Ag₃Sc₃AlSe₈ [No. 166]; r2SCAN; 4d-projected local density of states at the Fermi level per eV per silver atom 0.21; 3d-projected local density of states at the Fermi level per eV per scandium atom 0.096; 3p-projected local density of states at the Fermi level per eV per aluminum atom 0.006; 4p-projected local density of states at the Fermi level per eV per selenium atom 0.40
AsS₂ [No. 4], (2 1 2̄) surface plane, top layer S (out of AsS₂), then S, a half-occupied layer of As₄S₆, S and As₂S₂, from the bulk band edges; HSE06; surface electron affinity (EA) 3.99 eV
Ca₂TaWN₅ [No. 36]; r2SCAN (remark: signs depend on the cell's orientation); Pockels tensor component r33 (electronic part) -1.27 pm/V; Pockels tensor component r51 (electronic part) 1.69 pm/V; Pockels tensor component r23 (electronic part) 0.10 pm/V; Pockels tensor component r42 (electronic part) 0.14 pm/V; Pockels tensor component r13 (electronic part) 1.10 pm/V
Ca₂YNpO₆ [No. 146]; r2SCAN shifted to the HSE06 gap; refractive index perpendicular to the c axis at 589 nm 1.96; refractive index n_c at 589 nm 1.95
Ag deposited on InAlAs₂(110); r2SCAN; areal energy density of the interface 0.752 J/m^2
LaCePt8 [P4/nmm], 2 + 2 superlattice; LDA+SOC; mean density of states in a window of roughly ±0.4 eV centred on E_F 1.171 states/eV per atom
AgAu₃ [No. 194]; r2SCAN; N(E_F) with SOC 0.27 per eV per atom
Sc₃Mg₃PdPt₂ [No. 189]; r2SCAN; interband part of Im ε(ω) at a photon energy of 3 eV 8.4; interband part of Im ε(ω) at a photon energy of 5 eV 6.3
Cu2CdSiSe4 [I-42m]; HSE06; calculated direct band gap 1.55 eV; calculated band gap in the presence of spin-orbit coupling 1.48 eV
CaLaCuAsP [Cm]; PBEsol (remark: doubtful: the gap is so narrow that the bands may be crossed or inverted); calculated direct band gap 0.744 eV
matlockite-type SrClF [P4/nmm]; r2SCAN; heat capacity per unit mass at constant volume and 298 K 0.490 J/g·K
La₃NbPd₁₂ [No. 123]; r2SCAN; elastic shear modulus 56.2 GPa; Young's modulus 148 GPa; Poisson's ratio 0.32; ρ 10.5 g cm⁻³; incompressibility K 134 GPa; A^U 0.03